According to r2SCAN+rVV10, Sb4Se5S [P-1] has a volume of the unit cell (20 atoms) of 567.0 Å³.
At the r2SCAN+rVV10 level, CsRbPtAs2 [Cmcm] shows a volume of the unit cell (20 atoms) of 622.2 Å³ and a volume per atom of 31.11 Å³.
At the DFT-r2SCAN level, B2O3 [R3m] shows a volume of the unit cell (hexagonal axes) of 641.7 Å³, a number of atoms in the cell of 45 and a volume per atom of 14.26 Å³.
At the DFT-r2SCAN level, KMnS2 [I-42d] shows a volume of the unit cell (Z = 4) of 382.2 Å³.
According to DFT-r2SCAN, HfAuAl2 [P4/mmm] has a volume of the unit cell (Z = 1) of 68.16 Å³.
According to DFT-r2SCAN, Fe5Si3 [Im-3m] has a volume of the unit cell of 165.8 Å³ and a number of atoms in the cell of 16.
According to SCAN, spinel CdAl2Se4 has a volume of the unit cell (56 atoms) of 1275 Å³ and a volume per atom of 22.76 Å³.
At the DFT-PBE level, Sc2AlN3 [C2/m] shows a volume of the unit cell of 253.3 Å³ and a number of atoms in the cell of 24.
At the DFT-r2SCAN level, Ga2Al2N3As [Cm] shows a volume of the unit cell (Z = 2) of 216.1 Å³.
At the PET-OMAD-S (machine-learned potential) level, Li8S3O [Pm-3m] shows a volume of the unit cell of 157.4 Å³ and a number of formula units Z of 1.
According to DFT-r2SCAN, K2FeGeTe4 [I-42m] has a volume of the unit cell (16 atoms) of 525.9 Å³ and a volume per atom of 32.87 Å³.
At the DFT-r2SCAN level, Ni3Pd [I4/mmm] shows a volume of the unit cell of 187.8 Å³ and a number of atoms in the cell of 16.
According to DFT-r2SCAN, CuZn2AlS4 [I-4] has a volume of the unit cell (Z = 2) of 303.2 Å³.
According to DFT-r2SCAN, Li2CuRuF8 [Cmmm] has a volume of the unit cell of 265.0 Å³ and a number of formula units Z of 2.
At the DFT-PBEsol level, Mn2CoNi9 [P4/mmm] shows a volume of the unit cell of 128.4 Å³ and a number of formula units Z of 1.
According to DFT-PBEsol, HfBi2 [P4/nmm] has a volume of the unit cell (Z = 2) of 157.9 Å³.
At the DFT-r2SCAN level, In8Sb7As [F-43m] shows a volume of the unit cell of 2200 Å³ and a number of atoms in the cell of 64.
According to PBE0, NaB3O5 [P21/c] has a volume of the unit cell of 1216 Å³, a number of formula units Z of 12 and a volume per atom of 11.26 Å³.
At the AM05 level, Na2Cd3Te4 [P-43m] shows a volume of the unit cell of 302.9 Å³ and a number of atoms in the cell of 9.
At the r2SCAN+rVV10 level, Cs3LiPu2S6 [C2/m] shows a volume of the unit cell of 685.0 Å³ and a number of atoms in the cell of 24.
According to DFT-PBEsol, ε-Cu3Sn [Pmmn] has a volume of the unit cell of 110.6 Å³, a number of formula units Z of 2 and a volume per atom of 13.83 Å³.
According to PET-OMat-S (machine-learned potential), PbZnS2 [P3m1] has a volume of the unit cell (4 atoms) of 108.3 Å³.
At the PET-OMAD-S (machine-learned potential) level, Ag6AlGa3 [Cm] shows a volume of the unit cell of 328.8 Å³, a number of formula units Z of 2 and a volume per atom of 16.44 Å³.
According to r2SCANh, Cs2PbMnF6 [Fm-3m] has a volume of the unit cell (40 atoms) of 756.0 Å³ and a volume per atom of 18.90 Å³.
According to DFT-PBE, Ba2Au3P2I [R-3m] has a volume of the unit cell (hexagonal axes) of 692.2 Å³ and a number of formula units Z of 3.
According to LAK, In2NAs [P3m1] has a volume of the unit cell (4 atoms) of 90.14 Å³ and a volume per atom of 22.53 Å³.
At the DFT (LDA) level, Bi2O2S [I4/mmm] shows a volume of the unit cell of 169.8 Å³, a number of atoms in the cell of 10 and a volume per atom of 16.98 Å³.
At the rVV10 level, Sn4S2Se5Te [P3m1] shows a volume of the unit cell of 322.9 Å³ and a number of formula units Z of 1.
At the DFT-PBEsol level, B4As3P [P63mc] shows a volume of the unit cell (Z = 2) of 209.3 Å³.
At the SevenNet-l3i5 (machine-learned potential) level, Pd3Ru [Pm-3m] shows a volume of the unit cell of 59.99 Å³ and a number of atoms in the cell of 4.
According to DFT-r2SCAN, Cd2ZnTeO6 [R3] has a volume of the unit cell (hexagonal axes, 30 atoms) of 369.9 Å³.
According to DFT-PBEsol, CaAlSi [P4/nmm] has a volume of the unit cell of 123.0 Å³ and a number of atoms in the cell of 6.